crystal & space group & case & functional & remark & result \\
\hline
NaAu2Sb2 & No. 12 & - & r²SCAN+rVV10 & - & Au–Sb nearest-neighbor distance 2.70 Å; Na–Au nearest-neighbor distance 3.13 Å \\
Cd4MgS4Se & No. 160 & +2.4% (11-20) biaxial strain, out-of-plane dimension fixed & DFT (r2SCAN) & doubtful & total (electronic + ionic) dielectric constant 9.3 \\
Zn2In2S5 & No. 160 & p-type carriers & HSE06 + spin-orbit coupling & - & maximum PF/τ at 300 K 6.9 ×10¹⁰ W/(m K² s); maximum PF/τ at 600 K 14 ×10¹⁰ W/(m K² s); maximum PF/τ at 900 K 20 ×10¹⁰ W/(m K² s) \\
LaYCu2Ga2 & No. 164 & - & DFT (r2SCAN) & - & reflectivity for light of wavelength 450 nm 41 %; reflectivity for light of wavelength 550 nm 45 %; reflectivity for light of wavelength 633 nm 54 %; reflectivity for light of wavelength 650 nm 56 % \\